At the r2SCAN+rVV10 level, monoclinic GaAlTe3 (gallium aluminum telluride) (Cc, #9) shows a calculated minimum direct energy gap of 1.40 eV and a calculated band gap with SOC of 0.84 eV.
According to DFT-r2SCAN, tetragonal Al2 Fe2 Hf2 Ir1 Rh1 (P-4m2, #115) has a calculated minimum direct energy gap of 0.30 eV and a calculated band gap with SOC of 0.24 eV.